Compound  Space group  Method  Result
PdBa4O6  R-3c  HSE06 hybrid DFT  computed minimum direct band gap 2.90 eV; computed E_g^SOC 2.90 eV
Si3(BO3)4  I-43d  HSE06 hybrid DFT  computed minimum direct band gap 8.07 eV
Rb2SiBr6  Fm-3m  HSE06 hybrid DFT  computed minimum direct band gap 2.51 eV; computed E_g^SOC 2.42 eV
Fe7Sb10O18Br8  P-1  HSE06 hybrid DFT  computed minimum direct band gap 2.66 eV; computed E_g^SOC 2.64 eV
W2La2O9  P-1  HSE06 hybrid DFT  computed minimum direct band gap 4.51 eV
CrCa2F6  P21/c  HSE06 hybrid DFT  computed minimum direct band gap 3.98 eV
NpYLa2O8  P2/m  HSE06 hybrid DFT  computed minimum direct band gap 2.14 eV; computed E_g^SOC 1.72 eV; computed min. direct gap (incl. SOC) 1.98 eV
Sn2AlTlF8  P-1  HSE06 hybrid DFT  computed minimum direct band gap 4.43 eV; computed E_g^SOC 4.08 eV; computed min. direct gap (incl. SOC) 4.27 eV